Q: What does r2SCAN+rVV10 give for Ag2BeSnTe4 in I-42m?
A: The phonon mean free path at which the normalized cumulative κL reaches 0.5 (BTE with r2SCAN, T = 300 K) is 43.0 nm and the 4-phonon to total scattering rate ratio for heat-carrying modes (phonon BTE, r2SCAN, 300 K) is 24.6 %.

Task: estimate the r2SCAN+rVV10 result for an YAlO3(001) [Pnma]/SrSb2O6(10-11) [P-31m] stack.
Answer: W_sep 1.19 J m-2, shortest interatomic distance across the interface 1.90 angstrom and interfacial dipole energy 0.13 eV

Q: What does r²SCAN give for ScOsO4 in P2_12_12?
A: The maximum altermagnetic spin splitting is 0.26 eV, the average AM spin splitting is 0.049 eV and the energy gain of the most stable altermagnetic configuration over the lowest non-altermagnetic one is 0.7 meV per magnetic atom.

Task: estimate the r2SCAN+rVV10 result for BiSnBS4 in P2_1.
Answer: distance to the convex hull 0.0 meV/atom, crystal binding energy relative to isolated atoms 4.01 eV per atom, volumetric mass density 4.76 g/cm3 and SOC-corrected formation energy -0.451 eV per atom

Q: What does r²SCAN give for Cu7AgAu4 in C2/m?
A: The atomic volume is 14.5 Å^3/atom.

Q: What does r2SCAN+rVV10 give for PdSe6Br2 in P-1?
A: The average phonon frequency of the Pd atoms is 146 cm-1, the average phonon frequency of the Se atoms is 145 cm-1 and the average phonon frequency of the Br atoms is 100 cm-1.

Task: estimate the r²SCAN result for Ba3PtZn3 in C2/m.
Answer: D(EF) 0.59 per eV per atom

Q: What does r²SCAN give for Ni20Ga3B6 in Fm-3m?
A: The αV/3 at 100 K is 5.0 ppm/°C, the αV/3 at 200 K is 8.6 ppm/°C, the αV/3 at 300 K is 10.1 ppm/°C, the αV/3 at 400 K is 10.8 ppm/°C, the αV/3 at 500 K is 11.2 ppm/°C and the αV/3 at 700 K is 11.6 ppm/°C.

Task: estimate the r²SCAN result for Sr2RhGa2 in C2/m.
Answer: D(EF) 0.54 per eV per atom

Task: estimate the HSE06+SOC result for Al0.9375In0.0625N/Ga0.8125Al0.1875N (substrate: AlN(0001)).
Answer: conduction band step from Al0.9375In0.0625N to Ga0.8125Al0.1875N -0.732 eV, computed energy gap of Al0.9375In0.0625N 4.974 eV and computed energy gap of Ga0.8125Al0.1875N 3.693 eV

Q: What does r2SCAN+rVV10 give for non-crystalline 81HfO2–19BaO (mol%) (remark: a learned potential made the glass; this method failed its lab check; its conductivities tend to be low)?
A: The κ at 300 K in the Allen-Feldman model is 0.680 W m⁻¹ K⁻¹ and the thermal diffusivity a (T = 300 K) is 0.297 mm²/s.

Q: What does r²SCAN give for Hf2Pd9Ag in P4/mmm?
A: The intensity reflection coefficient at 450 nm is 64 %, the intensity reflection coefficient at 550 nm is 61 %, the intensity reflection coefficient at 633 nm is 54 % and the intensity reflection coefficient at 650 nm is 53 %.

Q: What does r2SCAN+U give for Ba2CoInO5 in P2_1?
A: The B/G ratio is 2.34, the speed of longitudinal sound waves is 4.44 km/s, the shear-wave speed cs is 2.32 km/s, the Debye velocity is 2.59 km/s, the T_Debye is 308 K and the minimal lattice thermal conductivity (k_min) is 0.80 W m⁻¹ K⁻¹.

Task: estimate the LDA+SOC result for LiMgPdSn-type MnCoNiAl.
Answer: N(E) within ~0.2 eV of EF 0.703 states/eV per atom, largest on-site spin moment 2.977 μB and magnitude of the largest atomic orbital magnetic moment 0.039 μB

Task: estimate the r2SCAN+rVV10 result for Ag(O2)F2 in C2/m.
Answer: magnetization M 0.00 μB/atom

Q: What does r²SCAN give for Hf2TcRu in Fm-3m?
A: The mean Hf Bader volume is 13.1 Å3, the mean Tc Bader volume is 20.6 Å3 and the mean Ru Bader volume is 21.1 Å3.